## MgNi3N (Pm-3m, no. 221)
DFT (r2SCAN) results
formation energy from the elements: -0.2 eV/atom

## SrPt2Ge (Cmcm, no. 63)
DFT (PBE) results
formation energy from the elements: -0.7 eV/atom

## KAgSe (Pnma, no. 62)
r2SCAN+rVV10 results
formation energy from the elements: -0.8 eV/atom

## ordered Ge0.5Si0.5O2 (I-4, no. 82)
DFT (PBE) results
remark: doubtful: it includes the strain energy of another functional's geometry
formation energy from the elements: -2.1 eV/atom

## Cd2SnSSe2 (I4mm, no. 107)
DFT (PBEsol) results
formation energy from the elements: -0.5 eV/atom

## rock-salt MgS
r2SCAN+D3(BJ) results
formation energy from the elements: -1.8 eV/atom
measured: formation enthalpy = -346 kJ/mol (298.15 K)

## Cs2LiVO4 (I-4, no. 82)
DFT (r2SCAN) results
formation energy from the elements: -2.4 eV/atom

## TaWSi4 (P4/mmm, no. 123)
optB88-vdW results
remark: doubtful: it includes the strain energy of another functional's geometry
formation energy from the elements: -0.2 eV/atom

## MgCdGe2O6 (R3, no. 146)
DFT (PBEsol) results
formation energy from the elements: -1.9 eV/atom

## Cs3Co2S5 (C2/m, no. 12)
DFT (r2SCAN) results
formation energy from the elements: -0.9 eV/atom

## NaTlO2 (R-3m, no. 166)
DFT (r2SCAN) results
formation energy from the elements: -1.2 eV/atom

## TiMoN (I-4m2)
PET-OMAD-S (machine-learned potential) results
formation energy from the elements: -1.0 eV/atom

## TlPO3 (Pnma, no. 62)
r2SCAN+rVV10 results
formation energy from the elements: -2.0 eV/atom

## Ca2Hf3O8 (R-3m)
hybrid DFT (HSE06) results
formation energy from the elements: -3.4 eV/atom

## BiMg2O2(PO4) (Cmcm, no. 63)
DFT (r2SCAN) results
formation energy from the elements: -2.5 eV/atom

## KZn2Sb2 (I4/mmm, no. 139)
r2SCAN+rVV10 results
formation energy from the elements: -0.3 eV/atom

## BeGeAs2 (I-42d, no. 122)
r2SCAN+rVV10 results
formation energy from the elements: -0.2 eV/atom

## Ba2H3I (P-3m1, no. 164)
HSEsol results
formation energy from the elements: -1.0 eV/atom

## LiSnF3 (Cmc21, no. 36)
HSE06+D3 results
formation energy from the elements: -2.6 eV/atom

## LaCu3Fe4O12 (Im-3, no. 204)
DFT (r2SCAN) results
formation energy from the elements: -1.6 eV/atom

## NpO2 (Fm-3m, no. 225)
DFT (r2SCAN) results
formation energy from the elements: -3.7 eV/atom
measured: formation enthalpy = -1074 kJ/mol (fluorite, 298 K, combustion calorimetry)

## VCl2·2H2O (C2/m, no. 12)
r2SCAN+rVV10 results
formation energy from the elements: -1.3 eV/atom

## Ca3Lu4Pt3 (P63mc, no. 186)
DFT (PBE) results
formation energy from the elements: -0.8 eV/atom

## BaPdO2 (Cmcm, no. 63)
r2SCAN+rVV10 results
formation energy from the elements: -1.8 eV/atom